Compound	Symmetry	System	Functional	Result
C₁₅H₁₆O₂S	P1̄	-	r2SCAN+rVV10	V_zz(S) 16.3 ×10²¹ V/m²; electric field gradient asymmetry η at the sulfur nucleus 0.46; absolute value of the nuclear quadrupole coupling constant of sulfur 27.4 MHz; frequency of the uppermost S NQR line 14.2 MHz
PH₄Br (phosphonium bromide)	P4/nmm	neutral H-site vacancy, 48-atom supercell, elemental reference states	r2SCAN+D3(BJ)	ΔE_f 1.59 eV
Ba2GeP2	P21/c	-	r2SCAN+rVV10	highest phonon frequency ω_max 392 cm-1; maximum ω_LO(Γ) 392 cm-1; DOS-weighted average phonon frequency ω_av 155 cm-1; first-moment Debye temperature 297 K; max. phononic bandgap width 78 cm-1; ZPVE 28.8 meV/atom
GaIrV	P6̄2m	-	BEEF-vdW	density of electronic states g(E) within roughly 0.2 eV on either side of the Fermi level 0.568 states/eV per atom